DFT results

Calculations on monoclinic Sn$_{2}$CGe (Pm, no. 6) with MACE-MPA-0 (machine-learned potential) yield a cell volume V of 162.7 Å³, a number of atoms in the cell of 8 and a volume per atom of 20.34 Å³.